## TiO2 (space group P4_2/mnm)
a learned potential, harmonic, on a structure that the potential relaxed and DFT didn't results
lowest Γ-point optical phonon frequency from a machine-learned potential (negative if imaginary): 28 cm-1
ML-potential frequency of the top Gamma-point phonon excluding the LO shift: 829 cm-1
MLIP-predicted frequency of the softest cell-doubling mode (negative for an unstable mode): 42 cm-1
most negative phonon frequency (MLIP, 0 if no imaginary modes): 0 cm-1
highest phonon frequency from a machine-learned interatomic potential: 873 cm-1
⟨ωph⟩ (ML potential): 383 cm-1
experiment: highest zone-centre phonon = 24.78 THz (rutile, B2g mode, Raman scattering)

## K2Pb3ThF12 (space group P-6), element: F
PET-MAD, harmonic, on a structure that the potential relaxed and DFT didn't results
lowest Γ-point optical phonon frequency from a machine-learned potential (negative if imaginary): 30 cm-1
ML-potential frequency of the top Gamma-point phonon excluding the LO shift: 447 cm-1
MLIP-predicted frequency of the softest cell-doubling mode (negative for an unstable mode): 27 cm-1
most negative phonon frequency (MLIP, 0 if no imaginary modes): 0 cm-1
highest phonon frequency from a machine-learned interatomic potential: 455 cm-1
⟨ωph⟩ (ML potential): 183 cm-1